Crystal, Symmetry, Case, Functional, Remark, Result
cotunnite-type BaBrCl(101) surface, -, "top layer Br, then Ba, from the bulk band edges", r2SCAN+rVV10, -, VBM depth below vacuum 7.67 eV
Sr3Ca2Al5Sn, P-6m2, -, r2SCAN, -, mean net atomic charge of Sr from Bader analysis 1.22 e; mean net atomic charge of Ca from Bader analysis 1.30 e; mean net atomic charge of Al from Bader analysis -0.78 e; mean net atomic charge of Sn from Bader analysis -2.35 e
Ca2Pt6P, C2/m, -, r2SCAN, -, unscreened plasma energy of the conduction electrons 4.10 eV; lowest unscreened intraband plasma energy over electric-field directions 3.51 eV; localised surface plasmon Q factor (−ε1/ε2) for 633 nm light 0.38; solar absorptivity of the opaque material 40 %; T_vis of a 10 nm film 27 %; hyperbolic window width 0.00 eV
Cu3NbS4(110) on a KLaS2(0001) substrate, -, -, r2SCAN+rVV10, -, minimum interfacial distance 2.16 Å
ZnGa2SeS3, P1, -, r2SCAN, signs depend on the cell's orientation, piezoelectric matrix element e11 (stress-charge form) 0.03 C/m²; piezoelectric matrix element e12 (stress-charge form) 0.01 C/m²; piezoelectric matrix element e13 (stress-charge form) 0.01 C/m²; piezoelectric matrix element e14 (stress-charge form) -0.09 C/m²; piezoelectric matrix element e15 (stress-charge form) -0.04 C/m²; piezoelectric matrix element e16 (stress-charge form) 0.01 C/m²
SnGe2Se6, C2/m, -, r2SCAN+rVV10, doubtful: it relaxed to a cell whose proportions differ from the given one's by over 8%, lowest optical phonon frequency at Γ (imaginary shown as negative) 51.75 cm^-1
SmPtGe2, Immm, -, r2SCAN, -, DOS at the Fermi level (SOC included) 0.28 per eV per atom
Cu2MnGaTe4, I-42m, -, r2SCAN+rVV10, -, Mn-projected spin moment magnitude from a calculation with spin-orbit coupling 4.19 Bohr magnetons; total ms (with SOC) 4.07 μB per formula unit